Calculated properties

| Compound | Space group | Case | Method | Remark | Result | measured |
|---|---|---|---|---|---|---|
| Zr2Co5B4 | Fmmm | - | r²SCAN | - | density of states at the Fermi energy 0.42 per eV per atom | - |
| YAgKBr<sub>5</sub> | C2/c | - | r2SCAN+rVV10 | - | average Bader volume of K 23.1 Å3; average Bader volume of Ag 24.7 Å3; average Bader volume of Y 14.8 Å3; average Bader volume of Br 40.1 Å3 | - |
| ScZrInGa | P4mm | - | r²SCAN | - | lattice parameter a 3.096 Å; unit-cell edge length c 8.462 Å; D<sub>calc</sub> 6.568 g/cc; mean nearest-neighbour distance 2.960 Å | - |
| Bi<sub>2</sub>Ba<sub>4</sub>O<sub>9</sub> | P-1 | - | r²SCAN | - | electron–LO-phonon coupling constant α<sub>e</sub> 2.77; binding energy of the electron polaron 128 meV; electron effective mass including polaronic renormalisation 1.4 m_0; average longitudinal optical (LO) phonon energy 44 meV | - |
| Co<sub>7</sub>Fe<sub>3</sub> | P-6m2 | - | GGA-PBEsol | doubtful | lattice parameter a 2.444 Å; unit-cell edge length c 19.73 Å | - |
| stannite ZnCu<sub>2</sub>GeSe<sub>4</sub> | - | - | r2SCAN0 | doubtful | calculated widest DOS gap near the Fermi level E<sub>F</sub> 1.856 eV | ZnCu2GeSe4 (tetragonal): band gap 1.63 eV |
| YNb<sub>0.75</sub>Ta<sub>0.25</sub>O<sub>4</sub> | C2/c | configurationally random alloy | r²SCAN | - | average nearest-neighbor distance d(Nb–O) 1.89 Å; average nearest-neighbor distance d(Ta–O) 1.90 Å | - |
| Al<sub>5</sub>Au<sub>3</sub>Y<sub>2</sub> | Ibam | - | r²SCAN | - | bandgap calculated with spin–orbit coupling (SOC) 0.00 eV | - |